DFT results

Crystal  Space group  System  Functional  Remark  Result
BaMgGe  P4/nmm, No. 129  -  r²SCAN  -  mean Bader charge (Ba) 1.14 e; mean Bader charge (Mg) 1.47 e; mean Bader charge (Ge) -2.61 e
largely disordered Lu3Ir on amorphous HfSiO4 with 2 O/nm² between them  -  -  r²SCAN  a learned potential made the glass  work function of the parted electrode 3.072 eV; unrelaxed work of separation 3.408 J/m²
Hg2TeSe  I-42d, No. 122  -  r²SCAN+rVV10  -  mean Bader charge (Hg) 0.30 e; mean Bader charge (Te) -0.16 e; mean Bader charge (Se) -0.44 e
La2CCl2  P-3m1, No. 164  -  r²SCAN+rVV10  -  density 4.61 g/cm³; cohesive energy 5.44 eV/atom
Cs4Au2AsP  Amm2, No. 38  -  r²SCAN+D3(BJ)  doubtful: it includes the strain energy of another functional's geometry  formation energy -0.59 eV per atom
wurtz-stannite Ag2CdSiS4  -  migration of the Ag interstitial, ion charge: 1, path: the easiest  r²SCAN on a learned potential's paths  -  migration barrier 0.24 eV
(001)-oriented YGe surface  I4_1/amd, No. 141  t_film = 21.3 Å  LDA  -  density of states within about 0.2 eV of the Fermi level 0.694 states/eV per atom
BaTe3O8  C2/c, No. 15  -  r²SCAN  -  field gradient Vzz (Ba) 11.3 ×10²¹ V/m²; field gradient's asymmetry (Ba) 0.16; quadrupole coupling size (Ba) 64.6 MHz; highest NQR line (Ba) 32.4 MHz
AgTi4S8  R-3m, No. 166  -  r²SCAN  -  elastic constant (C11) 139 GPa; elastic constant (C12) 34.8 GPa; elastic constant (C13) 19.5 GPa; elastic constant (C33) 45.0 GPa; elastic constant (C44) 2.2 GPa; elastic constant (C14) -1.3 GPa
NiZrWN4  P4_122, No. 91  -  r²SCAN  -  formation energy -0.73 eV per atom
Hf5PdSb3  P6_3/mcm, No. 193  -  r²SCAN  -  mean interband ε2 from 800 to 2500 nm 42
cubic antiperovskite Ca3AuN  -  uniaxially strained by -1.2% along [001]  PBEsol  -  lowest optical phonon at the zone centre (negative if imaginary) 72.45 cm⁻¹
Cu3Si2Bi3  P6_3/mmc, No. 194  -  r²SCAN+rVV10  -  net magnetic moment 0.00 μB per atom
HfTiAs2  P-3m1  -  r²SCAN  -  field gradient Vzz (Hf) -7.56 ×10²¹ V/m²; field gradient's asymmetry (Hf) 0.00; quadrupole coupling size (Hf) 616 MHz; highest NQR line (Hf) 132 MHz; field gradient Vzz (Ti) -1.76 ×10²¹ V/m²; field gradient's asymmetry (Ti) 0.00
Sc3Ag2Ga  P4/mmm  -  r²SCAN  -  states at the Fermi level 0.61 per eV per atom
BaCaAg2Te2F2  P4mm, No. 99  pressurized to 2 GPa  r²SCAN  -  change in volume -3.564 %
dinickel boride (Ni2B)  I4/mcm, No. 140  -  r²SCAN  -  net magnetic moment 0.00 μB per atom
Ag2Mo3Te3O16  C2, No. 5  -  r²SCAN with spin–orbit coupling  -  valence spin splitting 0.00 meV; valence spin splitting coefficient α 0.06 eV Å; conduction spin splitting 10 meV; conduction spin splitting coefficient α 0.11 eV Å
RhTiTe4  C2/m  -  r²SCAN+rVV10  -  layer spacing in the crystal 6.83 Å; shortest contact between layers 4.01 Å
InSnTe  -  ultrathin sheet  PBEsol  -  ionization potential 4.71 eV
In3GaP3As  Amm2, No. 38  (001) in-plane biaxial strain of +2%  LDA  -  volume 24.6 Å³ per atom
hexagonal Sr3GaN3(0001)/trigonal SnS2(0001)  -  -  r²SCAN+rVV10 with HSE06 band edges  -  valence offset (film less substrate) 1.61 eV; conduction offset (film less substrate) 0.745 eV
AcO  R3m  -  r²SCAN+rVV10  -  density 8.78 g/cm³; cohesive energy 6.34 eV/atom; states at Fermi level 0.192 per eV per atom
Al5N3As2  Cm  -  SOGGA  -  density of states within about 0.2 eV of the Fermi level 0.110 states/eV per atom
Ti5Ge1.5Si1.5  P6_3/mcm, No. 193  configurationally random alloy  r²SCAN  -  mixing energy 0.0 meV/atom; interaction parameter 0.000 eV per shared site; density 5.17 g/cm³; volume above Vegard's law 0.0 %
Mg2SnGeP4  I-4  -  r²SCAN  -  rms displacement along one axis at 298 K (Mg) 0.109 Å; rms displacement along one axis at 298 K (Sn) 0.092 Å; rms displacement along one axis at 298 K (Ge) 0.088 Å; rms displacement along one axis at 298 K (P) 0.095 Å
(11-21)-oriented Y3PdPt2In3 surface  P-62m, No. 189  top layer PdIn, then Y  r²SCAN  -  work function 4.03 eV
CaAg6In6  Immm, No. 71  -  r²SCAN  -  interband ε2 (3 eV) 9.5; interband ε2 (5 eV) 3.2
PtCu  P4mm, No. 99  -  PBEsol  -  resistivity times mean free path, ρλ (along c) 13.89 10⁻¹⁶ Ω m²
tetragonal FePt(001) on cubic AlP(100)  -  -  r²SCAN+rVV10 with HSE06 band edges  this method failed a lab check: a barrier's change between two metals on one substrate  electron barrier 0.420 eV; hole barrier 1.85 eV
Fe7CoB16  Pm, No. 6  -  r²SCAN  the magnetic order is undecided  largest atomic moment 0.60 μB; magnetisation 0.06 T; size of the spin polarisation at Fermi level 71 %; lead of parallel spins over the best other order 1 meV per magnetic atom
NaAgMnTe2  P3m1, No. 156  -  HSE06  -  computed least direct gap 1.78 eV; computed band gap with spin-orbit coupling 1.62 eV